First-principles data

compound, symmetry, functional, total magnetic moment per atom [Bohr magnetons per atom]
KAlSiS4, I-4, DFT (LDA), 0.00